crystal & space group & theory & remark & result & measured \\
\hline
sulvanite Cu3NbTe4 & P-43m & r2SCAN & - & ρ 6.22 g cm⁻³; energy relative to competing phases -101 meV per atom; cohesion energy 3.76 eV/atom & - \\
MnGa$_{2}$ & P4/mmm, #123 & r2SCAN & - & ρ 6.60 g cm⁻³; energy relative to competing phases 19 meV per atom; cohesion energy 3.13 eV/atom; DOS(E$_{F}$) 0.50 per eV per atom & - \\
Ca$_{2}$Zn$_{3}$Al$_{5}$ & Ibam, #72 & r2SCAN & - & ρ 3.51 g cm⁻³; energy relative to competing phases 18 meV per atom; cohesion energy 2.96 eV/atom; DOS(E$_{F}$) 0.30 per eV per atom & - \\
a-Sb–Te (45 at.% Sb and 55 at.% Te) & - & r²SCAN+rVV10 & a learned potential made the glass & mass density 5.88 g cm⁻³ & - \\
Ir$_{2}$PtIn$_{2}$S$_{2}$ & C2/m, #12 & HSE06 & - & ρ 11.34 g cm⁻³ & - \\
Dy7As3Se6 & P-31m & r2SCAN & - & ρ 7.02 g cm⁻³; energy relative to competing phases 8 meV per atom & - \\
BiSb$_{2}$Te$_{3}$ & P$\bar{3}$m1, #164 & rev-vdW-DF2 & - & ρ 6.95 g cm⁻³; energy relative to competing phases 2 meV per atom; DOS(E$_{F}$) 0.02 per eV per atom & - \\
Sc$_{2}$Nb$_{3}$Si$_{3}$ & Cmcm, #63 & r2SCAN & - & ρ 5.43 g cm⁻³; energy relative to competing phases 25 meV per atom; cohesion energy 5.91 eV/atom; DOS(E$_{F}$) 0.54 per eV per atom & - \\
hexagonal dicobalt germanide & P6$_{3}$/mmc, #194 & r2SCAN & elastically unstable & ρ 9.16 g cm⁻³ & density 8.91 g/cm³ (hexagonal) \\
amorphous Fe83B17 & - & r2SCAN & a learned potential made the glass & mass density 7.42 g cm⁻³ & - \\
amorphous Si42B37Al21 oxynitride with 47% N & - & r²SCAN+rVV10 & a learned potential made the glass & mass density 2.550 g cm⁻³; elastic modulus 126.412 GPa; mean number of nearest neighbours around a cation 3.663; mean bond length 1.643 Å; formation energy relative to the pure elements -1.917 eV/atom & - \\
SrMgAg$_{2}$ & R$\bar{3}$m, #166 & r2SCAN & - & ρ 5.185 g cm⁻³; mean nearest-neighbour (NN) spacing 2.903 Å; length of lattice vector a 4.757 Å; c-axis lattice parameter 16.07 Å; ⟨d$_{NN}$⟩ (Ag site, 7-fold coordination) 2.924 Å & - \\